Calculated properties

the Boltzmann equation for a metal (r2SCAN, scaled by Ziman's formula, with PBEsol's spin-orbit correction) gives hexagonal ZrTa2B6 (P6/mmm) (spin-orbit: if heavy) an electrical resistivity due to phonon scattering at 77 K in the Ziman approximation, using r2SCAN with any correction for spin-orbit interaction of 0.86 uOhm cm.